Calculated properties

crystal, symmetry, theory, cohesive energy with spin-orbit coupling [eV/atom]
Ca2Ta2O7, P21, r2SCAN, 6.88